Formula, Symmetry, Theory, Result
MgCu4Sn, "F-43m, No. 216", GGA-PBEsol, conventional cell volume 338.6 Å³; number of formula units Z 4; volume per atom 14.11 Å³
CaPtBi, "F-43m, No. 216", r²SCAN+rVV10, unit-cell volume 303.4 Å³; number of formula units Z 4
YRh2AlGe, P4/nmm, GGA-PBEsol, conventional cell volume (10 atoms) 172.4 Å³
ZrSiS, "P4/nmm, No. 129", r²SCAN+rVV10, volume of the conventional unit cell 101.8 Å³; number of formula units Z 2; volume per atom 16.97 Å³
Hf3TaPd2Si4, Cm, BEEF-vdW, conventional cell volume (Z = 2) 326.8 Å³
BaGa2Se2Te2, "Cccm, No. 66", HSE, unit cell volume 925.4 Å³; number of formula units Z 4
CuScSe2, P-3m1, r²SCAN+rVV10, unit cell volume (8 atoms) 167.8 Å³
cubic BAs, F-43m, vdW-DF3-opt2, cell volume V (Z = 4) 111.1 Å³